Calculated properties

1. Cu3ScS3 (R-3): r²SCAN+SOC hole-band spin splitting 0.00 meV, valence-band spin-splitting strength α_v 0.00 eV Å, conduction-band spin splitting Δ_c 0.00 meV, k-linear conduction-band spin-splitting coefficient 0.00 eV Å
2. C13H15NO5S (P-1): r²SCAN+SOC hole-band spin splitting 0.00 meV, valence-band spin-splitting strength α_v 0.00 eV Å, conduction-band spin splitting Δ_c 0.00 meV, k-linear conduction-band spin-splitting coefficient 0.00 eV Å
3. CsRbAl2As2O7 (Imm2): r²SCAN+SOC hole-band spin splitting 0.00 meV, conduction-band spin splitting Δ_c 1 meV
4. Na2AgCdCl5 (Cmc2_1): r²SCAN+SOC hole-band spin splitting 77 meV, conduction-band spin splitting Δ_c 0.00 meV
5. β-RbCuC2: r²SCAN+SOC hole-band spin splitting 0.00 meV, valence-band spin-splitting strength α_v 0.00 eV Å, conduction-band spin splitting Δ_c 0.00 meV, k-linear conduction-band spin-splitting coefficient 0.00 eV Å
6. K3OBr (P4/mbm): r²SCAN+SOC hole-band spin splitting 0.00 meV, valence-band spin-splitting strength α_v 0.00 eV Å, conduction-band spin splitting Δ_c 0.00 meV, k-linear conduction-band spin-splitting coefficient 0.00 eV Å
7. Na3BiCl6 (C2): r²SCAN+SOC hole-band spin splitting 4 meV, conduction-band spin splitting Δ_c 13 meV
8. Tl2AgInF6 (Fm-3m): r²SCAN+SOC hole-band spin splitting 0.00 meV, valence-band spin-splitting strength α_v 0.00 eV Å, conduction-band spin splitting Δ_c 0.00 meV, k-linear conduction-band spin-splitting coefficient 0.00 eV Å